First-principles data

formula	space group	system	theory	mean surface excess energy per unit area [J m-2]	average of the principal surface stresses (mean of both faces, tension positive) [N/m]
MnGe	P213	(100) surface, ending in Mn over Ge	r²SCAN	1.01	1.2